CsMn2AsPo [I4mm] (transition: Néel) was studied in r2SCAN+rVV10 fit to orders, Monte Carlo, where its Néel point from a spin-model fit to magnetic orders equals 504 K.